Calculated properties

formula, space group, method, calculated minimum direct band gap [eV], density ρ [g/cm^3], energy relative to the most stable decomposition products [meV per atom], observed
YIn3S6, No. 11, HSE06+D3, 2.52, 5.03, 11, "YIn3S6 (orthorhombic, Pbam): density = 4.38 g/cm³ (directly measured density)"